Simulation summary

NpPd7 (Fm-3m, #225), (110) slab by DFT-PBEsol → E_surf 1.76 J m⁻²
Ni2CuAl (Pmmm, #47), (110) slab, d_slab = 10.3 Å by WC (remark: doubtful: it includes the strain energy of another functional's geometry) → E_surf 1.84 J m⁻²
Eu3HgO (Pm-3m, #221), (211) slab by DFT-r2SCAN → E_surf 0.69 J m⁻²
SnO(SO4) (Pnma, #62), (010) slab by DFT-r2SCAN → E_surf 0.54 J m⁻²
MgSi4(CN2)3N4 (P2, #3), (001) slab by DFT-r2SCAN → E_surf 0.91 J m⁻²
rubidium bisulfide (P21/m, #11), (010) slab, d_slab = 20.2 Å by PBEsol+D3(BJ) (remark: doubtful: it includes the strain energy of another functional's geometry) → E_surf 0.33 J m⁻²
MgSn2O3 (Pnma, #62), (001) slab, terminated by Sn over O by DFT-r2SCAN → E_surf 0.52 J m⁻²
Ba4Pt9Au3 (R-3m), (10-14) surface by DFT-r2SCAN → E_surf 0.92 J m⁻²